Q: What does r2SCAN+rVV10 with HSE06 band edges give for an In substitutional on Cd in monoclinic ZnCdSe₂ [Cm] (2a (0, 0, 0))?
A: The (0/+) charge transition level above the VBM is 1.83 eV and the (0/+) charge transition level below the CBM is 0.02 eV.

Task: estimate the HSE06 result for interstitial H in Ba4B2ON4 [Cmce].
Answer: (-/+) charge transition level above the VBM 2.43 eV and (-/+) charge transition level below the CBM 1.58 eV